Computed values

In₃CuCa (Pnma) by r2SCAN -> cell volume (20 atoms) 459.6 Å³